Crystal & Symmetry & System & Functional & Remark & Result \\
\hline
Rb$_{2}$Al$_{2}$Se$_{3}$S & No. 1 & - & DFT (PBEsol) & - & ν (Hill average) 0.287; polycrystalline P-wave velocity 2.771 km/s; isotropic aggregate V$_{S}$ 1.515 km/s; Debye temperature Θ$_{D}$ from the average sound velocity 161.5 K \\
CaZn$_{3}$(CO$_{3}$)$_{4}$ & No. 155 & (10$\bar{1}$1)-oriented surface, terminated by O over O and C, from the bulk band edges & HSE06 hybrid DFT & - & surface IP 7.65 eV \\
La$_{2}$Pd$_{4}$Pt$_{2}$B & No. 139 & (1 0 1)-oriented surface, terminated by LaPd$_{2}$Pt over B & r2SCAN meta-GGA & - & perpendicular relaxation of the outermost platinum atoms away from the slab's central plane -0.09 Å; perpendicular relaxation of the outermost lanthanum atoms away from the slab's central plane 0.20 Å; perpendicular relaxation of the outermost palladium atoms away from the slab's central plane -0.09 Å \\
GaS & No. 12 & T = 300 K & r2SCAN+rVV10 & - & median group speed of heat-carrying modes in the direction of best heat conduction 1.8 km/s; median lifetime of the phonons responsible for heat conduction along the easiest heat-flow direction 25 ps \\
hexagonal La$_{2}$O$_{3}$ & No. 164 & Y–Ge defect pair (YLa–GeLa) & HSE06 hybrid DFT & Ge_La–Y_La(-1) has rearranged away from the named sites; the host may rearrange around Ge_La–Y_La(-1) & metastable (0/-1) thermodynamic transition level above the valence band edge 2.72 eV; metastable (0/-1) thermodynamic transition level below the conduction band edge 2.59 eV; metastable (-1/-2) thermodynamic transition level above the valence band edge 4.85 eV; metastable (-1/-2) thermodynamic transition level below the conduction band edge 0.46 eV \\
hcp Ru & - & under uniaxial strain of -3% in the [11$\bar{2}$0] direction & HSE06 hybrid DFT & - & lowest zone-center optical phonon frequency (negative if imaginary) 206.9 1/cm \\
AgPu$_{2}$S$_{4}$ & No. 227 & - & r2SCAN+rVV10 & - & Drude plasma frequency 0.58 eV; root-mean-square Fermi velocity 0.44 ×10⁵ m/s; product of resistivity and mean free path 72.7 ×10⁻¹⁶ Ω m²; transport spin polarization P$_{t}$ 100 % \\
CsErS$_{2}$ & No. 166 & -1.2% equibiaxial strain in (0001) & HSE06 hybrid DFT & - & computed band gap 3.00 eV \\
Cu$_{7}$Ag$_{3}$ & No. 123 & - & r2SCAN meta-GGA & - & reflectance at 450 nm 63 %; reflectance at 550 nm 73 %; reflectance at 633 nm 82 %; reflectance at 650 nm 83 % \\
Zr$_{2}$Pd$_{2}$GaSb & No. 122 & - & r2SCAN meta-GGA & - & hole Fröhlich coupling constant 0.234; polaron binding energy for holes 6.2 meV; averaged LO-phonon energy E$_{LO}$ 27 meV \\
TaPdNi$_{2}$ & No. 123 & - & HSE06 hybrid DFT & - & computed band gap 0.00 eV \\
C$_{6}$H$_{6}$AgNO$_{2}$ & No. 14 & - & HSE06 hybrid DFT & - & computed smallest valence-to-conduction band separation at the same k-point 4.49 eV; bandgap calculated with spin–orbit coupling (SOC) 4.40 eV \\
La$_{2}$Th$_{3}$O$_{9}$ & No. 119 & - & HSE06 hybrid DFT & - & optical permittivity ε$_{opt}$ 4.08; lowest optical phonon frequency ω$_{opt}$(Γ) 52 1/cm; top of the phonon spectrum at Γ with the LO–TO correction applied 596 1/cm \\
CsRuIrGeAs & No. 44 & - & r2SCAN meta-GGA & - & theoretical density 7.66 g cm⁻³; energy above the convex hull of competing phases 62 meV atom⁻¹; cohesive energy E$_{c}$ 4.56 eV atom⁻¹; electronic DOS g(E$_{F}$) 0.58 per eV per atom \\
Ba7Sc6Al2O19 & P63/mmc & - & HSE06 hybrid DFT & - & computed smallest valence-to-conduction band separation at the same k-point 3.82 eV; bandgap calculated with spin–orbit coupling (SOC) 3.82 eV \\
CsBi$_{2}$Br$_{7}$ & No. 2 & Pb on the Bi site (PbBi) (site 2 of 2), 1 out of 8 & DFT-LDA & doubtful: it includes the strain energy of another functional's geometry & substitution energy E$_{sub}$ 0.58 eV \\
RaVN2 & Cmce & - & r2SCAN meta-GGA & - & energy separation between the two highest valence bands 0.22 eV \\
HfTiPdCu & No. 99 & - & r2SCAN meta-GGA & - & electric field gradient V$_{zz}$ at Cu -2.15 ×10²¹ V/m²; EFG asymmetry parameter η at the Cu site 0.00; magnitude of C$_{Q}$(Cu) 11.5 MHz; highest zero-field quadrupole resonance frequency of the Cu nuclei 5.73 MHz \\
Zr$_{2}$Ru$_{5}$Si$_{2}$Sb & No. 127 & - & r2SCAN meta-GGA & - & magnetic moment 0.03 μB per atom \\
KFeHfS3 & P21/m & - & r2SCAN meta-GGA & - & maximum integrated spin magnetization within an atomic sphere 2.61 μB \\
CaY$_{2}$S$_{4}$ & No. 63 & - & r2SCAN shifted to the HSE06 gap & - & computed optical absorption onset relative to E$_{g}$ 0.71 eV; direct-transition absorption onset at α = 10 × 10⁴ cm⁻¹ 3.57 eV; optical absorption coefficient for vertical transitions at a wavelength of 589 nm 0.00 per μm; ideal solar conversion efficiency of a 0.5 micron thick PV cell without phonon-assisted absorption 4.6 % \\
spinel CuCo$_{2}$Se$_{4}$ & - & - & r2SCAN meta-GGA & - & interband ε$_{2}$ at 0.5 eV 18; interband ε$_{2}$ at 0.75 eV 33; interband ε$_{2}$ at 1 eV 8.2; interband ε$_{2}$ at 1.25 eV 11; interband ε$_{2}$ at 1.5 eV 15; interband ε$_{2}$ at 2 eV 16 \\
Ag$_{3}$Au$_{2}$Sn & No. 70 & - & r2SCAN meta-GGA & - & L* value 87; CIELAB a* 1; b* (CIELAB color) 4; chroma C* 4 \\
CuCr2Se4 & Fd-3m & - & r2SCAN meta-GGA & - & 400–700 nm absorption cross section per volume of a sphere in water in the small-particle limit 11 μm²/μm³; 700–1350 nm absorption cross section per volume of a sphere in water in the small-particle limit 8.9 μm²/μm³ \\